- GdPd<sub>2</sub>Ag (P4/mmm): r²SCAN tensile strain at the peak stress 32 %, ideal tensile strength along c 22.72 GPa